Calculated properties

At the HSE06 level, Ru2LaBaO6 in Fm-3m (remark: another spin order may be lower) shows a magnetic moment of 3.0 μB/formula unit.
At the r2SCAN+rVV10 level, Fe2P2O7 (ferrous pyrophosphate) in P21/c (remark: other calculations of this phase find no net moment) shows a magnetic moment of 8.00 μB/formula unit.
At the r2SCAN level, TiS (titanium monosulfide) in F-43m (remark: another spin order may be lower) shows a magnetic moment of 1.53 μB/formula unit.
At the r2SCAN level, HAsO2 in Iba2 shows a magnetic moment of 0.00 μB/formula unit.
At the HSE06+D3 level, CrB (chromium monoboride) in Cmcm (remark: in its own antiferromagnetic order) shows a magnetic moment of 0.00 μB/formula unit.
At the r2SCAN level, NaPt2Cu3 in P6/mmm shows a magnetic moment of 0.00 μB/formula unit.
At the r2SCAN+rVV10 level, Tl3IBr2 in Cmcm shows a magnetic moment of 0.00 μB/formula unit.
According to r2SCAN+rVV10, GaLaTe2 in Pmc21 has a magnetic moment of 0.00 μB/formula unit.
According to PBE, Al3PdTb2 in R-3m (remark: 4f moments left out) has a magnetic moment of 0.00 μB/formula unit.
At the r2SCAN level, Mo3Cr3Ni4Mg2O24 in Amm2 shows a magnetic moment of 0.00 μB/formula unit.
At the r2SCAN level, AlCuPt2Co2 in P4mm (remark: another spin order may be lower) shows a magnetic moment of 3.97 μB/formula unit.
At the r2SCAN+rVV10 level, Sb3Se4 in C2/m shows a magnetic moment of 0.00 μB/formula unit.
At the r2SCAN+U level, spinel nickel germanate shows a magnetic moment of 0.00 μB/formula unit.
At the PBE0 level, GaMnNO in Pca21 (remark: not the ground state) shows a magnetic moment of 5.0 μB/formula unit.
At the r2SCAN level, Mg2Zr3Sb3N in P63/mcm shows a magnetic moment of 0.00 μB/formula unit.
At the r2SCAN level, LaMn2PN in Cmcm shows a magnetic moment of 0.00 μB/formula unit.